P63mc GaN(10-10) on C2/m As2Te3(100)
functional: r2SCAN+rVV10 with HSE06 band edges
band offset VBM(GaN) − VBM(As2Te3): -0.88 eV
band offset CBM(GaN) − CBM(As2Te3): 1.66 eV

Cs2KAlH6 (space group Fm-3m)
functional: DFT (LDA)
conduction-band effective mass: 0.36 m0

Ta5B3 (space group Cmcm)
functional: DFT-r2SCAN
volume: 13.0 Å³ per atom

CaAgRhH6 (space group F-43m), uniaxially strained by +1.5% along [001]
functional: DFT-PBEsol
computed band gap: 2.01 eV

MgTi4S8 (space group R-3m)
functional: LDA (VWN)
density of states N(E) averaged over approximately EF ± 0.4 eV: 0.507 states/eV per atom

TiAg4 (space group I4/m)
functional: DFT-r2SCAN
remark: metallic, and in good metals electrons carry most of the heat
bulk/shear modulus ratio: 2.58
longitudinal sound velocity vL: 4.23 km s⁻¹
shear wave velocity: 2.14 km s⁻¹
Debye velocity: 2.40 km s⁻¹
Debye temperature: 278 K
minimum lattice thermal conductivity: 0.72 W/m·K

HgIn2Se2 (space group P-6m2)
functional: DFT-r2SCAN
net magnetization: 0.00 μB/atom

BiGa2O4(112) (space group I41/amd)
functional: DFT-r2SCAN
E_surf: 0.86 J m-2

Ti11CuP8 (space group Pbam)
functional: DFT-r2SCAN
computed band gap: 0.00 eV

Sn2Sb2Te5 (space group P-3m1)
functional: r2SCAN + spin-orbit coupling
remark: The undoped crystal's own electrons and holes change the coefficient by 10 μV/K or more up to 10¹⁸ per cm³ at 300 K, up to 10¹⁹ at 600 K and up to 10²⁰ at 900 K, and the second set's often at heavier doping and lower temperature too. Those values hang on the gap, and on giving electrons and holes the same relaxation time. r2SCAN usually makes a gap too narrow. HSE06 gives these bands a gap of 0.15 eV
intrinsic S at 300 K: 104 μV/K
intrinsic S at 600 K: 161 μV/K
intrinsic S at 900 K: 129 μV/K

H8TiN2F6 (space group P-3m1), P = 1 GPa
functional: DD-r2SCANH
computed minimum direct energy gap: 10.28 eV
median of the energy distribution of optical transitions: 18.64 eV

La3AuGeSe7 (space group P63), 600 K
functional: r2SCAN+rVV10
median free path ℓ of the phonons that carry heat: 19 nm
median velocity of the phonons responsible for heat conduction: 1.9 km s⁻¹
median heat-carrier lifetime: 10 ps

Cu2CdSnTe2S2 (space group C2)
functional: r2SCAN+rVV10
net magnetization: 0.00 μB/atom

Ba2SrTi3O9(110) (space group Cmm2), terminated by half a plane of SrO, with TiO2 beneath, from the bulk band edges
functional: DFT-r2SCAN
surface ionisation energy: 5.55 eV

Ce8Gd2O19 (space group P-4m2)
functional: r2SCAN+U
K0: 170 GPa

Sc4GaAl3N8 (space group Cm), Y substituting for Sc (site 4 of 4), 1 in 8
functional: DFT-HSE06
computed largest Eg near the Fermi energy: 3.832 eV
computed energy gap between occupied and unoccupied states: 3.832 eV